BeZn3Se4 [P-43m] by OFR2 → volume of the conventional unit cell (8 atoms) 167.6 Å³, volume per atom 20.96 Å³